| formula | space group | theory | result |
|---|---|---|---|
| CoO3Sn | R-3 | rigid-ion Morse (force field) | conventional cell volume (hexagonal axes) 344.7 Å³; number of atoms in the cell 30 |
| Cu2InSScSe3 | P1 | DFT (LDA) | volume of the conventional unit cell (8 atoms) 179.2 Å³ |
| Mg4S3Te | P-4m2 | r²SCAN+rVV10 | volume of the conventional unit cell 198.5 Å³; number of formula units Z 1 |
| Mg5AuIn2 | Pbam | DFT (r2SCAN) | unit-cell volume 339.0 Å³; number of atoms in the cell 16 |
| HfZr3 | P-6m2 | DFT (LDA) | unit cell volume 86.13 Å³; number of formula units Z 1 |
| CdPSbSn | I212121 | PET-OMAD-S (machine-learned potential) | cell volume 467.8 Å³; number of atoms in the cell 16 |
| C2Cu4MnS2 | P-1 | r²SCAN+rVV10 | unit-cell volume 779.8 Å³; number of formula units Z 6 |
| Al2C2Ta3Zr | P3m1 | MACE-MPA-0 (machine-learned potential) | conventional cell volume 119.8 Å³; number of formula units Z 1; volume per atom 14.98 Å³ |
| CdGaNaO4Zn | I-4 | hybrid DFT (HSE06) | cell volume (16 atoms) 214.9 Å³; volume per atom 13.43 Å³ |
| Be8Ge7P16Pb | P-4 | DFT (r2SCAN) | volume of the conventional unit cell (32 atoms) 572.5 Å³; volume per atom 17.89 Å³ |
| AgCl6Ru | R-3 | DFT (r2SCAN) | unit cell volume (hexagonal axes, 24 atoms) 558.0 Å³; volume per atom 23.25 Å³ |
| Mn2NbTa | P4/mmm | rev-vdW-DF2 | volume of the conventional unit cell 56.58 Å³; number of formula units Z 1 |
| K2Te3 | Pnma | DFT-PBEsol | conventional cell volume 722.3 Å³; number of atoms in the cell 20; volume per atom 36.11 Å³ |
| Cl4K2Mn | I212121 | r²SCAN+U | volume of the conventional unit cell 1012 Å³; number of formula units Z 4 |
| CaIn2Sb | C2/m | DFT-PBEsol | unit cell volume (8 atoms) 207.1 Å³ |
| CuF7MnSr | C2 | PBE+U | volume of the conventional unit cell 532.8 Å³; number of formula units Z 4 |
| Ag3Bi2 | C2/m | DFT-PBEsol | unit cell volume 225.6 Å³; number of atoms in the cell 10; volume per atom 22.56 Å³ |
| GeO4Sn | C2 | SevenNet-0 (machine-learned potential) | conventional cell volume 464.6 Å³; number of formula units Z 4; volume per atom 19.36 Å³ |
| VRh2Pd | P4/mmm | DFT (r2SCAN) | cell volume (Z = 1) 54.83 Å³ |
| NNbO | I41md | PET-MAD-S 1.6+D3(BJ) (machine-learned potential) | unit-cell volume 155.3 Å³; number of atoms in the cell 12 |
| C2GeSi | Pmc21 | DFT (r2SCAN) | unit cell volume 88.80 Å³; number of atoms in the cell 8 |
| HfW4Zr | F-43m | DFT-PBEsol | volume of the unit cell 432.2 Å³; number of formula units Z 4 |
| CsO | Immm | RPBE | volume of the conventional unit cell (8 atoms) 239.3 Å³ |
| Co5Cu | P-62m | optB88-vdW | volume of the unit cell 65.35 Å³; number of atoms in the cell 6; volume per atom 10.89 Å³ |